Simulation summary

Zn$_{2}$PbHgS$_{3}$Se (Cm) was studied in PET-OMat-S (machine-learned potential), where its volume of the unit cell (Z = 2) equals 432.7 Å³ and its volume per atom equals 27.04 Å³.
Within MACE-MPA-0 (machine-learned potential), intermetallic Ta$_{3}$Fe$_{5}$ (R32) is found to have a volume of the unit cell (hexagonal axes, Z = 3) of 326.3 Å³.
Within DFT-PBE, intermetallic BaPb$_{3}$ (Pm$\bar{3}$m) is found to have a volume of the unit cell of 136.2 Å³ and a number of formula units Z of 1.
inverse perovskite Ba$_{3}$GeO (Pnma) was studied in MACE-MPA-0 (machine-learned potential), where its volume of the unit cell equals 640.6 Å³ and its number of atoms in the cell equals 20.
Within DFT-PBEsol, Sn$_{3}$IrFe$_{4}$Ta$_{2}$Ti (I$\bar{4}$m2) is found to have a volume of the unit cell of 338.1 Å³ and a number of atoms in the cell of 22.
intermetallic Ta$_{2}$Pd$_{3}$ (Fmmm) was studied in MACE-MPA-0 (machine-learned potential), where its volume of the unit cell (20 atoms) equals 325.5 Å³.
Al$_{2}$MgSiO$_{6}$ (P$\bar{3}$m1) was studied in PBE+D3(BJ), where its volume of the unit cell (Z = 1) equals 101.6 Å³.
the potassium lithium oxide KLiO (P4/nmm) was studied in optB86b-vdW, where its volume of the unit cell (6 atoms) equals 77.88 Å³.
Within r2SCANh, ZrGa$_{6}$ZnCu$_{16}$B$_{8}$S$_{32}$ (I$\bar{4}$) is found to have a volume of the unit cell (Z = 2) of 2100 Å³.
Na$_{2}$Ca$_{2}$SeTeF$_{2}$ (P4mm) was studied in vdW-DF3-opt2, where its volume of the unit cell (8 atoms) equals 165.8 Å³.
ZnCdSSe (P3m1) was studied in LAK, where its volume of the unit cell equals 100.3 Å³ and its number of formula units Z equals 1.
Dy2O3 (R-3m) was studied in DFT-PBEsol, where its volume of the unit cell (hexagonal axes) equals 1986 Å³, its number of atoms in the cell equals 150 and its volume per atom equals 13.24 Å³.
Within DFT-r2SCAN, BeGaAlTe4 (I-4) is found to have a volume of the unit cell of 407.0 Å³ and a number of formula units Z of 2.
Within MS2, Sr$_{4}$V$_{2}$O$_{21}$Se$_{6}$ (Fdd2) is found to have a volume of the unit cell of 4010 Å³, a number of formula units Z of 8 and a volume per atom of 15.19 Å³.
Within DFT-r2SCAN, Rh2AuBe3 (P4/mmm) is found to have a volume of the unit cell of 67.50 Å³ and a number of formula units Z of 1.
GaGe$_{2}$Bi (I$\bar{4}$2d) was studied in r2SCAN+rVV10, where its volume of the unit cell (16 atoms) equals 433.6 Å³.
Within DFT (LDA), the gallium phosphide GaP (P$\bar{6}$m2) is found to have a volume of the unit cell (2 atoms) of 33.72 Å³ and a volume per atom of 16.86 Å³.
the thallium telluride TlTe$_{2}$ (Immm) was studied in r2SCAN+rVV10, where its volume of the unit cell equals 608.6 Å³ and its number of atoms in the cell equals 18.
Within DFT-PBEsol, Al$_{2}$Ga$_{4}$P$_{3}$As$_{3}$ (P3m1) is found to have a volume of the unit cell (12 atoms) of 257.6 Å³.
Within DFT-PBEsol, the lanthanum ruthenium iron silicide La$_{2}$Ru$_{3}$Fe$_{3}$Si$_{4}$ (P2/m) is found to have a volume of the unit cell (Z = 1) of 184.1 Å³ and a volume per atom of 15.34 Å³.
Within AM05, the niobium arsenide NbAs (I4$_{1}$md) is found to have a volume of the unit cell of 138.3 Å³ and a number of formula units Z of 4.
Within PET-OMat-S (machine-learned potential), NaAg2AlCl6 (R3) is found to have a volume of the unit cell (hexagonal axes, Z = 3) of 701.2 Å³ and a volume per atom of 23.37 Å³.
intermetallic Ir$_{2}$Mg$_{3}$ (P$\bar{3}$m1) was studied in optB88-vdW, where its volume of the unit cell equals 91.01 Å³, its number of atoms in the cell equals 5 and its volume per atom equals 18.20 Å³.
Within HSE06+D3, BeCN2 (R3m) is found to have a volume of the unit cell (hexagonal axes) of 105.5 Å³ and a number of atoms in the cell of 12.